Calculated properties

When HfSnSe4 (Pc, no. 7) is calculated with PBE, the cell volume V is 295.7 Å³ and the number of formula units Z is 2.